RaSnF6 (R-3), temperature: 300, mass of: Ra, mass: 137.3 by Boltzmann equation in the hybrid HSE06, with Ra's mass set to 137.3 -> share of the lattice thermal conductivity that is tunnelling between modes at 300 K by the Boltzmann equation in HSE06, with one element's mass changed 21.43 %, share of the heat-carrying phonons' scattering that is by four-phonon collisions at 300 K by the Boltzmann equation in HSE06, with one element's mass changed 30.2 %, free path beyond which half of the heat is carried at 300 K by the Boltzmann equation in HSE06, with one element's mass changed 3.6 nm, lattice thermal conductivity along a at 300 K by the Boltzmann equation in HSE06, with one element's mass changed 1.14 W/(m K), lattice thermal conductivity along b at 300 K by the Boltzmann equation in HSE06, with one element's mass changed 1.14 W/(m K), lattice thermal conductivity along c at 300 K by the Boltzmann equation in HSE06, with one element's mass changed 1.38 W/(m K)